B19 TiPt by rev-vdW-DF2 -> m_spin(Ti) 0.00 Bohr magnetons